Formula  Space group  System  Functional  Average surface energy [J m⁻²]  Tensile surface stress averaged over both faces and all in-plane directions [N/m]
orthorhombic NbFe6Al5 (011) surface  Immm  top layer Al, then Fe, Al and Fe and, on the other side, top layer Fe, then Al, Fe and Nb  r2SCAN meta-GGA  2.26  1.5
orthorhombic Sc7GeS5 (001) surface  Cmcm  top layer S, then Sc, S and Sc and, on the other side, top layer Sc, then S  r2SCAN meta-GGA  1.06  0.8